First-principles data

Crystal	Space group	Functional	Remark	Result
Au₂Ba₄S₈Sr	I4/mmm	PBEsol	-	volume of the unit cell 781.2 Å³; number of formula units Z 2; volume per atom 26.04 Å³
Ta2Co	I4/mcm	SCAN+rVV10	-	volume of the unit cell (12 atoms) 179.3 Å³
CaCuGe₃	Cmmm	r²SCAN	-	volume of the unit cell (20 atoms) 383.4 Å³
LaO₇Ta₂Tl	P4/mmm	PBEsol	-	volume of the unit cell (11 atoms) 165.8 Å³
Ge₄Ti₂WZr	I4̄m2	PBEsol	-	volume of the unit cell (Z = 2) 278.2 Å³; volume per atom 17.39 Å³
Cs₄IP	R3̄m	r²SCAN	-	volume of the unit cell (hexagonal axes, 18 atoms) 1025 Å³
Y3Pt4As4	Immm	r2SCAN+rVV10	-	volume of the unit cell 428.2 Å³; number of formula units Z 2
Cu2As2O7	C2/m	r2SCAN+U	-	volume of the unit cell 269.7 Å³; number of atoms in the cell 22; volume per atom 12.26 Å³
Cr3MoC2	Fmm2	SevenNet-l3i5 (machine-learned potential)	-	volume of the unit cell (Z = 4) 233.8 Å³
CaC2	I4/mmm	OFR2	-	volume of the unit cell 92.70 Å³; number of formula units Z 2
Br₅ClCsLiSn	P1	r²SCAN	-	volume of the unit cell (Z = 1) 333.6 Å³; volume per atom 37.07 Å³
Au₂Cs₂GeS₄	Fddd	r2SCAN+rVV10	-	volume of the unit cell (72 atoms) 2061 Å³
Ca2GdO3	P-3m1	r²SCAN	not the ground state	volume of the unit cell (6 atoms) 83.90 Å³
Al2Te3	P31	HSE06	-	volume of the unit cell 485.2 Å³; number of atoms in the cell 15
chalcopyrite CdSnAs2	I-42d	SevenNet-l3i5 (machine-learned potential)	-	volume of the unit cell (Z = 4) 471.8 Å³
K3AlSb2	Ibam	PBE	-	volume of the unit cell 931.0 Å³; number of formula units Z 4
BiSBr	P-1	LDA	-	volume of the unit cell 158.1 Å³; number of atoms in the cell 6; volume per atom 26.34 Å³
cubic Laves phase GdPt₂	-	PBE	-	volume of the unit cell (24 atoms) 461.0 Å³; volume per atom 19.21 Å³
Ba₂FN	R3̄m	optB88-vdW	-	volume of the unit cell (hexagonal axes) 273.8 Å³; number of atoms in the cell 12
CoRhRuV	Pmmm	r²SCAN	-	volume of the unit cell 50.80 Å³; number of formula units Z 1
CsH₂RbSe₂	P1	TM	-	volume of the unit cell 180.3 Å³; number of formula units Z 1
CrNi	P4/mmm	SOGGA11	-	volume of the unit cell 23.59 Å³; number of atoms in the cell 2; volume per atom 11.79 Å³
C₂H₅N₁₁O₂	P1̄	r2SCAN+rVV10	-	volume of the unit cell (Z = 2) 399.6 Å³
AgCu₅Zn₄	P4/mmm	r²SCAN	-	volume of the unit cell 128.2 Å³; number of formula units Z 1; volume per atom 12.82 Å³
NiPt₃Si₄	Cmc2₁	PBEsol	-	volume of the unit cell 453.6 Å³; number of atoms in the cell 32; volume per atom 14.18 Å³
HfS₆Zr₂	P3̄1m	r2SCAN+D3(BJ)	-	volume of the unit cell (Z = 1) 203.4 Å³
InLa₂MgNi	P4/mmm	HSE06	-	volume of the unit cell (Z = 1) 140.9 Å³; volume per atom 28.18 Å³
GeIn₂Ni₂	P3̄m1	PBEsol	-	volume of the unit cell (Z = 1) 80.38 Å³; volume per atom 16.08 Å³
cinnabar-type HgTe	-	PBEsol	-	volume of the unit cell (Z = 3) 179.6 Å³; volume per atom 29.94 Å³
ideal β-cristobalite GeO₂	-	r²SCAN	-	volume of the unit cell (Z = 8) 510.6 Å³; volume per atom 21.28 Å³
AsOsSb	Pmn2₁	r²SCAN	-	volume of the unit cell 115.9 Å³; number of formula units Z 2; volume per atom 19.32 Å³
wurtz-stannite CdCu₂S₄Si	-	r2SCAN+rVV10	-	volume of the unit cell (16 atoms) 302.1 Å³